tetragonal Nb5Ru (P4/mmm) | HSE06 hybrid DFT | unit cell volume: 102.2 Å³ | number of formula units Z: 1
trigonal YSc2In3N6 (P3m1) | DFT (PBEsol) | unit cell volume: 148.3 Å³ | number of atoms in the cell: 12
cubic Ti3Fe (Pm-3n) | MACE-MPA-0 (machine-learned potential) | unit cell volume (Z = 2): 119.8 Å³
monoclinic Cu2Au8In (C2/m) | r2SCAN meta-GGA | unit cell volume: 370.5 Å³ | number of formula units Z: 2 | volume per atom: 16.84 Å³
CsClF6 (R-3m) | r2SCAN meta-GGA (remark: doubtful: two programs disagree under PBEsol) | unit cell volume (hexagonal axes, Z = 3): 430.4 Å³ | volume per atom: 17.93 Å³
orthorhombic NbRu (Cmmm) | DFT (PBEsol) | unit cell volume: 61.82 Å³ | number of atoms in the cell: 4
tetragonal CoSn2 (I4/mcm) | r2SCAN meta-GGA | unit cell volume (12 atoms): 216.6 Å³
tetragonal NaCaIrH6 (P4/nmm) | CHGNet 0.3.0 (machine-learned potential) | unit cell volume (Z = 2): 196.5 Å³
cubic BaAu3Si (Pm-3m) | AM05 | unit cell volume: 118.7 Å³ | number of formula units Z: 1
tetragonal SrScPd2 (P4/mmm) | r2SCAN meta-GGA | unit cell volume (Z = 1): 85.44 Å³
hexagonal UAu2 (P6/mmm) | PET-OMat-S (machine-learned potential) (remark: not the ground state) | unit cell volume (Z = 1): 61.98 Å³ | volume per atom: 20.66 Å³
cubic Mo2P (Fm-3m) | r2SCAN meta-GGA | unit cell volume: 187.1 Å³ | number of formula units Z: 4 | volume per atom: 15.59 Å³
monoclinic K2OsI6 (P2_1/c) | DFT (PBE) | unit cell volume (18 atoms): 736.4 Å³
chalcopyrite ZnGeP2 (I-42d) | HSE06 hybrid DFT | unit cell volume (Z = 4): 321.4 Å³ | volume per atom: 20.09 Å³
K2H2SeS (P1) | DFT (PBEsol) | unit cell volume (12 atoms): 391.0 Å³
orthorhombic Cd4P2I3 (Pbca) | DFT (PBE) | unit cell volume: 2177 Å³ | number of atoms in the cell: 72
cubic YAuZn4 (F-43m) | r2SCAN meta-GGA | unit cell volume (Z = 4): 407.3 Å³ | volume per atom: 16.97 Å³
Sc2PdCu (Fm-3m) | DFT (PBEsol) | unit cell volume: 272.7 Å³ | number of atoms in the cell: 16
BaZr(AsO4)2 (C2/m) | r²SCAN+rVV10 | unit cell volume: 374.6 Å³ | number of formula units Z: 2
monoclinic SnSe (P2_1/m) | rVV10 | unit cell volume: 114.1 Å³ | number of atoms in the cell: 4
Ta2NbIn2Se6 (R32) | r2SCAN meta-GGA | unit cell volume (hexagonal axes): 789.6 Å³ | number of formula units Z: 3 | volume per atom: 23.93 Å³
monoclinic ZnTiNb2O8 (Cm) | r2SCAN meta-GGA | unit cell volume: 269.5 Å³ | number of atoms in the cell: 24
orthorhombic Cs3AgO2 (Ibam) | MACE-MPA-0 (machine-learned potential) | unit cell volume: 752.1 Å³ | number of atoms in the cell: 24
zinc-blende GaP (F-43m) | r²SCAN+D4 | unit cell volume: 160.2 Å³ | number of atoms in the cell: 8